First-principles data

Ag1 Al5 Ga1 (P4/mmm), neutral aluminum interstitial (Al_i), 28-atom cell, μi = μi(pure element) | SevenNet-l3i5 (machine-learned potential) | E_form: 0.4 eV
CdZnS2 (P-4m2), neutral S interstitial, 32-atom cell, from the pure elements | HSE06 hybrid DFT (remark: doubtful: it includes the strain energy of another functional's geometry) | E_form: 1.9 eV
Zr2Sn2PtS10 (P3m1), neutral S vacancy (site 7 of 10), 45-atom cell, from the pure elements | r2SCAN+D3(BJ) | E_form: 2.0 eV
H1 I1 Na2 S1 (P21/m), neutral iodine monovacancy (VI), 40-atom cell, μi = μi(pure element) | DFT (PBEsol) | E_form: 3.6 eV
ordered Sn0.25Ge0.75O2 (Immm), neutral germanium monovacancy (VGe), Ge-rich growth, Wyckoff site 2b at x = 0, y = 0.5, z = 0.5 | r2SCAN meta-GGA | E_form: 11.0 eV
Ag2 Pd5 Zr1 (I4/mmm), neutral hydrogen at an interstitial site (H_i), 32-atom cell, μi = μi(pure element) | PET-OMAD-S (machine-learned potential) | E_form: -0.4 eV
ordered SnS1.5Se0.25Te0.25 (P3m1), neutral selenium antisite on the tin site (SeSn) (site 4 of 4), 36-atom cell, μi = μi(pure element) | r2SCAN+rVV10 (remark: doubtful: it includes the strain energy of another functional's geometry) | E_form: 2.7 eV
Ag12 Al1 Zn3 (P4/mmm), neutral zinc monovacancy (VZn) (site 1 of 2), 32-atom cell, μi = μi(pure element) | DFT (PBEsol) | E_form: 0.9 eV
Ga9 Pt2 Y3 (Immm), neutral platinum monovacancy (VPt), Pt-rich conditions | r2SCAN meta-GGA | E_form: 2.2 eV
Pd7 Ta1 (C2/m), neutral palladium monovacancy (VPd) (next to 8 Pd and 4 Ta), 32-atom simulation cell, Pd-rich chemical potentials | MACE-MPA-0 (machine-learned potential) | E_form: 1.7 eV
ordered In0.5Al0.5BN2 (Pm), neutral boron monovacancy (VB) (site 1 of 2), 32-atom cell, μi = μi(pure element) | DFT (PBEsol) | E_form: 6.6 eV
Hf3Ti2Se9Te (P3m1), neutral Se vacancy (site 1 of 9), 45-atom cell, from the pure elements | rVV10 | E_form: 3.5 eV
Au1 Cr1 Pd2 (P4/mmm), neutral gold antisite on the palladium site (AuPd), 32-atom cell, μi = μi(pure element) | DFT (PBEsol) | E_form: 0.2 eV
Mn2 O8 Ti3 (P4332), neutral oxygen monovacancy (VO), O-rich conditions | r2SCAN meta-GGA | E_form: 5.7 eV
Pd1 V2 (Fd-3m), neutral vanadium monovacancy (v_V), 24-atom simulation cell, Pd-rich chemical potentials | DFT-LDA (remark: doubtful: it includes the strain energy of another functional's geometry) | E_form: 1.2 eV
Ba2 Cu1 O6 W1 (I4/mmm), neutral barium monovacancy (VBa), 30-atom cell, μi = μi(pure element) | r2SCAN+D3(BJ)-ATM | E_form: 9.4 eV
CuSn2SeS3 (R-3m), neutral Sn-on-S antisite, 28-atom cell, from the pure elements | mBEEF (remark: doubtful: it includes the strain energy of another functional's geometry) | E_form: 1.3 eV
Ni1 Pd2 Se4 (Imma), neutral nickel antisite on the selenium site (NiSe) (next to 2 Ni and 2 Pd), 28-atom cell, μi = μi(pure element) | PET-OMat-S (machine-learned potential) | E_form: 2.3 eV
Mg1 Ni1 Zn11 (P-1), neutral oxygen at an interstitial site (O_i), 26-atom cell, μi = μi(pure element) | HSE06 hybrid DFT (remark: doubtful: it includes the strain energy of another functional's geometry) | E_form: -1.6 eV
Hf1 Rh6 Sb1 (P4/mmm), neutral carbon at an interstitial site (C_i), 32-atom cell, μi = μi(pure element) | r2SCAN-L (remark: doubtful: it includes the strain energy of another functional's geometry) | E_form: 0.3 eV
strontium dioxide (I4/mmm), neutral oxygen monovacancy (VO), O-rich conditions | r2SCAN meta-GGA | E_form: 0.5 eV
zinc-blende ZnO, neutral oxygen monovacancy (VO), O-rich conditions | r2SCAN meta-GGA | E_form: 4.0 eV
Pd9 Ta1 Zn2 (P4/mmm), neutral zinc monovacancy (VZn), 48-atom cell, μi = μi(pure element) | r2SCAN meta-GGA | E_form: 2.6 eV
Cd6S4SeTe (R3), neutral Cd vacancy (next to 4 S), 24-atom cell, from the pure elements | mBEEF (remark: doubtful: it includes the strain energy of another functional's geometry) | E_form: 4.2 eV
Ba1 Ge6 Ir4 (I-42m), neutral iridium monovacancy (VIr), 33-atom cell, μi = μi(pure element) | r2SCAN meta-GGA | E_form: 2.2 eV
Al2 Zn13 (R-3m), neutral aluminum antisite on the zinc site (AlZn) (9-fold site), 30-atom simulation cell, Zn-rich chemical potentials | r2SCAN meta-GGA (remark: doubtful: the cells may differ in a second way, such as a distortion that only some of them made, so their differences needn't come from the stated change) | E_form: -0.8 eV
Ag1 Te1 Y4 (Pnma), neutral tellurium monovacancy (VTe), Te-rich conditions | r2SCAN+rVV10 | E_form: 4.7 eV
NbWTi2O8 (Cmm2), neutral H interstitial, 24-atom cell, from the pure elements | r2SCAN meta-GGA | E_form: 0.8 eV
La8 P1 Sn5 (I-4), neutral lanthanum monovacancy (VLa) (9-fold site), 28-atom cell, μi = μi(pure element) | r2SCAN+SOC (remark: doubtful: it includes the strain energy of another functional's geometry) | E_form: 2.5 eV
Bi3 Ca5 O12 (P-62m), neutral bismuth interstitial (Bi_i), 40-atom cell, μi = μi(pure element) | HSE06 hybrid DFT (remark: doubtful: it includes the strain energy of another functional's geometry) | E_form: -0.2 eV
B4 Ir3 Sc1 (P63/m), neutral boron monovacancy (VB), B-rich growth, Wyckoff site 2b at x = 0, y = 0, z = 0 | r2SCAN meta-GGA | E_form: 0.9 eV
Cd2 Mg1 S3 (Cm), neutral cadmium monovacancy (VCd) (site 2 of 4), 36-atom cell, μi = μi(pure element) | PET-OMat-S (machine-learned potential) | E_form: 4.0 eV